Crystal & Space group & Functional & Volume of the conventional unit cell (hexagonal axes, 12 atoms) [Å³] \\
\hline
delafossite LaCuO$_{2}$ & #166 & r2SCAN & 216.8 \\